* Pt7I8Br6 (Cmce), temperature: 300: Boltzmann equation in r2SCAN+rVV10 mean ratio of phonon line width to phonon frequency at 300 K (DFT-BTE, r2SCAN) 2.34 %, off-diagonal share of the lattice thermal conductivity at 300 K from r2SCAN Boltzmann transport 10.39 %